Calculated properties

r2SCAN gives Be2CuScTe4 (Aem2) a unit cell volume (Z = 4) of 848.2 Å³.
HSEsol predicts that LaRhO3 (Pnma) has a unit cell volume of 240.8 Å³, a number of formula units Z of 4 and a volume per atom of 12.04 Å³.
MS2 gives DyTiO2N (Pna21) a unit cell volume of 226.4 Å³, a number of formula units Z of 4 and a volume per atom of 11.32 Å³.
r2SCAN gives Y10TiB16O3 (P-3m1) a unit cell volume of 361.8 Å³ and a number of atoms in the cell of 30.
GFN1-xTB (tight binding) gives GaP (P63/mmc) (remark: doubtful: it relaxed to a cell whose proportions differ from the given one's by over 8%) a unit cell volume (Z = 2) of 123.2 Å³ and a volume per atom of 30.80 Å³.
r2SCAN+rVV10 gives Hf16Ta2CdGa4C12Bi4 (P2/m) a unit cell volume of 661.4 Å³ and a number of formula units Z of 1.
r2SCAN predicts that CrVO3 (R3c) has a unit cell volume (hexagonal axes) of 294.0 Å³ and a number of formula units Z of 6.
r2SCAN+rVV10 gives MoSeTe (P-3m1) a unit cell volume of 138.5 Å³, a number of formula units Z of 2 and a volume per atom of 23.09 Å³.
PBEsol predicts that YMnFeGe2 (F222) has a unit cell volume (Z = 4) of 316.4 Å³.
r2SCAN gives FeZn5 (Cmmm) a unit cell volume (Z = 2) of 160.7 Å³.
HSEsol gives VW3 (Immm) a unit cell volume of 118.6 Å³ and a number of atoms in the cell of 8.
r2SCAN predicts that CuHg2GaTe2S2 (P1) has a unit cell volume (Z = 1) of 209.8 Å³ and a volume per atom of 26.23 Å³.
r2SCAN+U gives NaV2F5 (Imm2) a unit cell volume of 200.5 Å³ and a number of atoms in the cell of 16.
PBE gives RbWN2F (P4/mmm) a unit cell volume (Z = 1) of 70.15 Å³.
r2SCAN+rVV10 predicts that Pb15TiO17 (Pmm2) has a unit cell volume (Z = 1) of 615.4 Å³ and a volume per atom of 18.65 Å³.
r2SCAN predicts that RbSbO2 (C2/c) has a unit cell volume (16 atoms) of 337.6 Å³.
PET-OMAD-S (machine-learned potential) predicts that HgAlGaTe2Se2 (P1) has a unit cell volume of 199.4 Å³, a number of formula units Z of 1 and a volume per atom of 28.48 Å³.
rev-vdW-DF2 predicts that CuAl2Se4 (R-3m) has a unit cell volume (hexagonal axes) of 480.9 Å³ and a number of formula units Z of 3.
PBE predicts that Ag2GeS3 (Cmc21) has a unit cell volume (24 atoms) of 551.9 Å³ and a volume per atom of 23.00 Å³.
PET-OMat-S (machine-learned potential) gives InBP2 (R3m) a unit cell volume (hexagonal axes, Z = 3) of 219.3 Å³.
PBEsol gives chalcopyrite AgGaSe2 (I-42d) a unit cell volume of 389.3 Å³ and a number of formula units Z of 4.
PBEsol predicts that LaPtPdIn2 (P4/nmm) has a unit cell volume of 220.2 Å³ and a number of atoms in the cell of 10.
PBE+D3 predicts that AgCuAl2S4 (I-4) has a unit cell volume of 311.5 Å³ and a number of formula units Z of 2.
PET-MAD-S 1.6+D3(BJ) (machine-learned potential) gives RbNaPb2Sb2 (Cm) a unit cell volume of 425.2 Å³ and a number of formula units Z of 2.
rVV10 gives PbZnTe2 (P3m1) a unit cell volume of 149.8 Å³, a number of formula units Z of 1 and a volume per atom of 37.45 Å³.
r2SCAN gives Sc3Hf2ZrN6 (C2/m) a unit cell volume (24 atoms) of 277.2 Å³ and a volume per atom of 11.55 Å³.
r2SCAN gives BaLa4 (I4/mmm) a unit cell volume (10 atoms) of 428.9 Å³ and a volume per atom of 42.89 Å³.
r2SCAN predicts that Ga2SiAs2 (Imm2) has a unit cell volume of 444.2 Å³ and a number of formula units Z of 4.
r2SCAN+rVV10 gives KAgBi2Te4 (R-3m) a unit cell volume (hexagonal axes) of 783.1 Å³, a number of formula units Z of 3 and a volume per atom of 32.63 Å³.
PET-MAD-S 1.6 (machine-learned potential) gives TiNbCN (R3m) a unit cell volume (hexagonal axes) of 126.2 Å³ and a number of atoms in the cell of 12.
r2SCAN gives Ba2Zn3Si (Cm) a unit cell volume (12 atoms) of 312.0 Å³.
r2SCAN gives LiLaInNbN4 (I-4) a unit cell volume of 233.4 Å³, a number of formula units Z of 2 and a volume per atom of 14.59 Å³.